First-principles data

formula; symmetry; case; theory; remark; result
Al1 Ca6 Mg5; No. 71; -; r²SCAN; -; "absorptive part of the interband relative permittivity at 0.5 eV 41; absorptive part of the interband relative permittivity at 0.75 eV 13; absorptive part of the interband relative permittivity at 1 eV 7.7; absorptive part of the interband relative permittivity at 1.25 eV 11; absorptive part of the interband relative permittivity at 1.5 eV 11; absorptive part of the interband relative permittivity at 2 eV 11"
Si23.2Mg18.2O46.2N12.3 glass; -; -; r2SCAN+rVV10; a learned potential made the glass; "harmonic vibrational heat capacity per unit mass at 500 K 1.01 J/g·K; harmonic vibrational heat capacity per unit mass at 600 K 1.07 J/g·K"
Al7 Ca4 Cr2 O24 Si1 Y2; No. 1; -; r2SCAN+U; -; saturation magnetization 0.080 T
In1 Nd2 Tl1; No. 123; -; DFT-LDA; -; "electronic density of states near the Fermi level (within about 0.4 eV) 4.563 states/eV per atom; spin polarisation of the electronic states near the Fermi level 83.78 %; highest spin magnetic moment among all atomic sites 3.435 Bohr magnetons"
Pd6AuTe; Fm-3m; -; r²SCAN; -; formation energy -0.15 eV atom⁻¹
Co1 La2 Ni3 Sb4; No. 115; -; r²SCAN; -; "mean Bader effective charge Q_B of La 1.53 e; mean Bader effective charge Q_B of Co -0.15 e; mean Bader effective charge Q_B of Ni -0.42 e; mean Bader effective charge Q_B of Sb -0.41 e"
(0001)-oriented Mo4 Nb5 surface; No. 164; 8.3 Å film; GGA-PBEsol; -; electronic density of states near the Fermi level (within about 0.2 eV) 0.814 states/eV per atom
Co2 Ge2 Ni1; No. 160; -1.6% uniaxial strain along [11-20]; GGA-PBEsol; without LO-TO splitting; highest optical phonon frequency at Γ 285 cm-1
F1 O5 Se1 Sr1 V1; No. 61; oxygen antisite on the fluorine site (O_{F}), in the growth that favours it most; r2SCAN with HSE06 band edges; -; energy of defect formation with the Fermi level at the gap centre 1.13 eV
Ge2 Ru4 Si2 Ti1 Zr2; No. 71; -; BLYP; -; electronic density of states near the Fermi level (within about 0.4 eV) 0.689 states/eV per atom
Al5 Au1 S8; No. 216; -; r²SCAN; -; "Fröhlich α (electrons) 0.534; electron polaron binding energy 29 meV; electron effective mass including polaronic renormalisation 0.29 mₑ; polaronic binding energy of a hole 64 meV; mean longitudinal optical phonon energy 54 meV"
Au2 Ca1 Mg1 Zn1; No. 119; -; r²SCAN; -; bulk modulus 70 GPa
Si29B6.6Al5.8O22.9N35.8 glass; -; -; r2SCAN+rVV10; a learned potential made the glass; "dens. 2.735 g/cm³; E-modulus 168 GPa; average cation CN 3.83; mean bond distance 1.689 angstrom; formation energy -1.70 eV atom⁻¹"
Fe2ZrO5; Cmcm; -; r2SCAN+U; -; magnetic moment per atom 0.00 μB per atom
Li2 Sc2 Se6 U1; No. 12; -; r²SCAN; -; "electron occupation of the 3d subshell per scandium atom 1.6; electron occupation of the 6d subshell per uranium atom 2.4; electron occupation of the 5f subshell per uranium atom 2.9; band center ε_5f − E_VBM of occupied U states -0.61 eV; electron occupation of the 4p subshell per selenium atom 4.7; band center ε_4p − E_VBM of occupied Se states -2.51 eV"
Pb2FeTaO6; P4/mmm; -; SevenNet-l3i5 (machine-learned potential); not the ground state; atomic volume 13.2 Å³/atom
Fe1 Mn2 N2; No. 139; -; r2SCAN + SOC; -; "orbital contribution to the Mn magnetic moment with spins oriented along the c axis -0.004 Bohr magnetons; orbital contribution to the Fe magnetic moment with spins oriented along the c axis 0.092 Bohr magnetons; orbital contribution to the N magnetic moment with spins oriented along the c axis -0.004 Bohr magnetons; orbital moment per Mn atom (M ∥ a) -0.002 Bohr magnetons; orbital moment per Fe atom (M ∥ a) 0.024 Bohr magnetons; orbital moment per N atom (M ∥ a) 0.001 Bohr magnetons"
PuHfF7; P21; -; r2SCAN+U; -; magnetic moment per atom 0.56 μB per atom
molybdenum-tungsten-silicon-boron glass (34 at.% Mo, 16 at.% W, 10 at.% Si and 40 at.% B); -; -; r²SCAN; a learned potential made the glass; 300 K resistivity by the Kubo-Greenwood (KG) method 172 micro-ohm cm
(101)-oriented Ba1 La2 O5 Pd1 surface; No. 127; La termination above 2 O; r²SCAN; -; E_surf 1.14 J/m2
CaCu6Sn2; P4/mmm; -; r²SCAN; -; "absorptive part of the interband relative permittivity at 0.5 eV 50; absorptive part of the interband relative permittivity at 0.75 eV 48; absorptive part of the interband relative permittivity at 1 eV 31; absorptive part of the interband relative permittivity at 1.25 eV 23; absorptive part of the interband relative permittivity at 1.5 eV 17; absorptive part of the interband relative permittivity at 2 eV 15"
Sc3Ga; Immm; -; GGA-PBEsol; -; atomic volume 20.9 Å³/atom
Co2 Ge2 Sr1; No. 139; antimony dissolved at low concentration; r²SCAN; it replaces Ge; "solution energy at the solubility limit 0.97 eV; ΔV on adding the solute 9.6 Å³ per solute atom"
C12H8Cl2FeO4S8; No. 2; -; r2SCAN+rVV10; -; magnetic moment per atom 0.00 μB per atom
Hf3 Mo1; No. 166; -; r²SCAN; -; atomic volume 19.9 Å³/atom
Ir1 Se4 Ti1; No. 12; -; r2SCAN+rVV10; -; stiffness matrix element C46 -4.5 GPa
6H-perovskite Ba3ZnSb2O9; -; -; GW (G₀W₀@r2SCAN); -; theoretical band gap 4.67 eV
Al2 Ga1 N4 Sc1; No. 65; +0.75% uniaxial strain along [100]; GGA-PBEsol; -; lowest q = 0 optical phonon frequency ν_opt (minus sign if imaginary) 170.2 cm-1
Zr2CBi2; R-3m; -; r2SCAN+rVV10; -; ρλ along the worst axis 132 ×10⁻¹⁶ Ω m²
S2 Sn3 Te4; No. 156; -; BEEF-vdW; -; electronic density of states near the Fermi level (within about 0.2 eV) 0.295 states/eV per atom
MgSiO3; Pbca; Mg on Si's site, site 8c at 0.2 0.03 0.84; r2SCAN with HSE06 band edges; -; free-to-bound emission linewidth at 300 K (electron capture in charge state -1) 0.77 eV
Mg1 O6 P2; No. 162; on the lattice of MgAs2O6; SevenNet-0 (machine-learned potential); without LO-TO splitting; highest optical phonon frequency at Γ 787 cm-1